{"compound": "Ni2NbBO6", "space_group": "Pnma", "method": "r²SCAN+U", "rms atomic displacement of nickel per Cartesian direction at 298 K [angstrom]": 0.064, "rms atomic displacement of niobium per Cartesian direction at 298 K [angstrom]": 0.056, "rms atomic displacement of boron per Cartesian direction at 298 K [angstrom]": 0.064, "rms atomic displacement of oxygen per Cartesian direction at 298 K [angstrom]": 0.069}
{"compound": "MgHgZn2Se4", "space_group": "I-42m", "method": "r²SCAN+rVV10", "rms atomic displacement of magnesium per Cartesian direction at 298 K [angstrom]": 0.122, "rms atomic displacement of mercury per Cartesian direction at 298 K [angstrom]": 0.155, "rms atomic displacement of zinc per Cartesian direction at 298 K [angstrom]": 0.124, "rms atomic displacement of selenium per Cartesian direction at 298 K [angstrom]": 0.111}
{"compound": "orthorhombic YFeO3", "space_group": "Pnma", "method": "r²SCAN+U", "rms atomic displacement of yttrium per Cartesian direction at 298 K [angstrom]": 0.069, "rms atomic displacement of iron per Cartesian direction at 298 K [angstrom]": 0.062, "rms atomic displacement of oxygen per Cartesian direction at 298 K [angstrom]": 0.075}
{"compound": "trirutile V2WO6", "method": "r²SCAN+U", "rms atomic displacement of vanadium per Cartesian direction at 298 K [angstrom]": 0.062, "rms atomic displacement of tungsten per Cartesian direction at 298 K [angstrom]": 0.059, "rms atomic displacement of oxygen per Cartesian direction at 298 K [angstrom]": 0.074}
{"compound": "ordered CaSe0.2S0.8", "space_group": "C2/m", "method": "r2SCAN meta-GGA", "rms atomic displacement of calcium per Cartesian direction at 298 K [angstrom]": 0.090, "rms atomic displacement of selenium per Cartesian direction at 298 K [angstrom]": 0.085, "rms atomic displacement of sulfur per Cartesian direction at 298 K [angstrom]": 0.087}
{"compound": "CsBaPS4", "space_group": "Pnma", "method": "r²SCAN+rVV10", "rms atomic displacement of cesium per Cartesian direction at 298 K [angstrom]": 0.164, "rms atomic displacement of barium per Cartesian direction at 298 K [angstrom]": 0.122, "rms atomic displacement of phosphorus per Cartesian direction at 298 K [angstrom]": 0.111, "rms atomic displacement of sulfur per Cartesian direction at 298 K [angstrom]": 0.134}
{"compound": "bcc elemental potassium", "method": "r2SCAN meta-GGA", "rms atomic displacement of potassium per Cartesian direction at 298 K [angstrom]": 0.370}
{"compound": "LaFeSi2", "space_group": "Cmcm", "method": "r2SCAN meta-GGA", "rms atomic displacement of lanthanum per Cartesian direction at 298 K [angstrom]": 0.070, "rms atomic displacement of iron per Cartesian direction at 298 K [angstrom]": 0.079, "rms atomic displacement of silicon per Cartesian direction at 298 K [angstrom]": 0.080}